1. Cd4SnS5 in I4/mmm, no. 139: PET-MAD-S 1.6 (machine-learned potential) VRH shear modulus G 32.47 GPa, isotropic Young's modulus in the Voigt–Reuss–Hill (VRH) scheme 84.48 GPa, c11 111.5 GPa, c12 53.17 GPa, c13 47.10 GPa, c33 118.9 GPa
2. CeCoO3 in Cmcm, no. 63: HSE06 largest sphere-integrated Co moment magnitude 2.58 μ_B
3. SrBi2S4 in Cmcm: r²SCAN mean atomic volume 26.4 Å³/atom
4. SrMgB2O5 in P21/c, no. 14, V_{B}, crystallographic site 4e, x/a = 0.18, y/b = 0.09, z/c = 0.43: r2SCAN with HSE06 band edges zero-phonon line for hole capture in charge state -2 3.70 eV, lattice relaxation energy for hole capture by the -2 charge state 2.49 eV, average phonon energy for hole capture in charge state -2 29 meV, S (Huang–Rhys, lower bound) for h⁺ capture at q = -2 86.8, classical barrier height E_b for nonradiative h⁺ capture at q = -2 0.15 eV, luminescence peak if a centre of charge -2 captures a hole radiatively 1.21 eV
5. YPd2Ge2 in I4/mmm, no. 139, +0.5% [100] uniaxial strain: PBEsol density of states N(E) averaged over approximately E_F ± 0.2 eV 0.517 states/eV per atom, total energy per atom referenced to zero strain 0.118 meV/atom, applied uniaxial stress (σ > 0 for tension) 0.477 GPa
6. Ba5PtSe4 in I4/mmm: r2SCAN+rVV10 avg. Bader charge (Ba) 1.41 e, avg. Bader charge (Pt) -1.34 e, avg. Bader charge (Se) -1.43 e
7. LaTaIr2Al in I-4m2, no. 119: r²SCAN bare Drude plasma energy 3.44 eV, lowest of the three principal unscreened plasma energies 2.57 eV, energy of the lowest-lying plasmon 15.11 eV, solar-weighted absorptance of an optically thick sample 45 %, fraction of daylight transmitted by a 10-nm-thick film 30 %, spectral extent of optical hyperbolicity 0.00 eV
8. HgCd2O3 in R-3m, interstitial O, in equilibrium with the phases into which the crystal would decompose: r2SCAN with HSE06 band edges formation energy E_f of the defect with charge 0 for a Fermi level at the top of the valence band 2.33 eV, formation energy E_f of the defect with charge -1 for a Fermi level at the top of the valence band 3.89 eV, formation energy E_f of the defect with charge -2 for a Fermi level at the top of the valence band 5.46 eV